Compound, Space group, Theory, ρλ figure of merit along the worst transport axis [×10⁻¹⁶ Ω m²]
Y2OsB6, Pbam, DFT (r2SCAN), 126